Calculated properties

Task: estimate the DFT-r2SCAN result for Ca3Gd2Bi3 (P63/mcm, #193).
Answer: volume of the unit cell (16 atoms) 507.2 Å³ and volume per atom 31.70 Å³

Task: estimate the DFT-r2SCAN result for Sr6SnO8 (Fm-3m, #225).
Answer: unit cell volume (Z = 4) 1047 Å³

Task: estimate the DFT-r2SCAN result for W3GeSi5 (I4mm, #107).
Answer: unit cell volume (18 atoms) 246.6 Å³

Q: What does DFT-r2SCAN give for Ca2LaGeN (P4/mmm, #123)?
A: The unit-cell volume is 115.4 Å³ and the number of atoms in the cell is 5.

Task: estimate the r2SCAN+D3(BJ) result for ReF6 (R-3, #148).
Answer: unit cell volume (hexagonal axes) 290.8 Å³ and number of formula units Z 3

Q: What does r2SCAN+rVV10 give for Sr2GeTe4 (Ama2, #40)?
A: The unit cell volume is 989.0 Å³ and the number of atoms in the cell is 28.

Task: estimate the DFT-HSE06 result for BeCdPb2Bi4 (I-4, #82).
Answer: unit cell volume 568.3 Å³, number of atoms in the cell 16 and volume per atom 35.52 Å³

Task: estimate the MACE-MPA-0 (machine-learned potential) result for AlSe (Fm-3m, #225).
Answer: unit cell volume 162.4 Å³ and number of formula units Z 4

Q: What does DFT-PBE give for TaAlN2 (P-6)?
A: The cell volume (12 atoms) is 130.1 Å³ and the volume per atom is 10.84 Å³.

Q: What does DFT-r2SCAN give for GdBiO3 (Ama2)?
A: The unit cell volume is 1455 Å³ and the number of atoms in the cell is 80.

Q: What does DFT-r2SCAN give for Cd5Sn3 (P4/mmm, #123)?
A: The conventional cell volume (Z = 1) is 192.7 Å³.

Task: estimate the DFT-PBE result for alpha′-Ag3In.
Answer: unit cell volume 76.05 Å³, number of atoms in the cell 4 and volume per atom 19.01 Å³

Q: What does DFT-r2SCAN give for L12 FePd3?
A: The unit-cell volume is 57.60 Å³ and the number of formula units Z is 1.

Task: estimate the PBE+D3(BJ) result for Hf2ZrS5Se (P3m1, #156).
Answer: volume of the conventional unit cell 198.7 Å³ and number of atoms in the cell 9

Q: What does DFT-r2SCAN give for ZrVSi (P4/nmm, #129)?
A: The conventional cell volume (6 atoms) is 97.86 Å³ and the volume per atom is 16.31 Å³.

Task: estimate the DFT-PBEsol result for Cr2Co2C (R-3m, #166).
Answer: unit cell volume (hexagonal axes) 148.4 Å³ and number of formula units Z 3